First-principles data

formula; symmetry; method; r²SCAN single-axis weight of the spin polarisation at the bottom of the conduction band [%]; CBM spin splitting (r2SCAN) [meV]; proportion of spin along one axis at the top of the valence band (r2SCAN meta-GGA) [%]; valence-band-edge spin splitting calculated with r²SCAN [meV]; r²SCAN conduction-band-edge Rashba constant [eV Å]
Hg₂CuS₂I; Cmc2₁; r²SCAN with spin-orbit coupling; 65; 0.000; 67; 4; 0.13